Calculated properties

GGA-PBEsol run on Al5CoPd3Pt in Pmm2 finished: unit cell volume = 135.9 Å³, number of formula units Z = 1
GGA-PBEsol run on Sc2Ti4O11 in C2/m finished: cell volume V (34 atoms) = 396.9 Å³
r2SCAN-L run on ZnZr3Ti2 in P4/mmm finished: volume of the unit cell = 119.0 Å³, number of formula units Z = 1
PET-OMat-S (machine-learned potential) run on Ta2Fe3Al in P4/mmm finished: unit cell volume = 81.21 Å³, number of formula units Z = 1
r²SCAN run on KMg2As2 in I4/mmm finished: volume of the conventional unit cell (10 atoms) = 249.3 Å³, volume per atom = 24.93 Å³
GGA-PBEsol run on Ca2CoWO6 in Fm-3m (remark: doubtful: the cell isn't fully relaxed) finished: volume of the unit cell = 466.1 Å³, number of formula units Z = 4
DFT-LDA run on In2SnS5 in P1 finished: unit cell volume (Z = 1) = 216.4 Å³, volume per atom = 27.05 Å³
GGA-PBEsol run on SnGeSi6 in Pmm2 finished: volume of the conventional unit cell = 175.9 Å³, number of atoms in the cell = 8, volume per atom = 21.98 Å³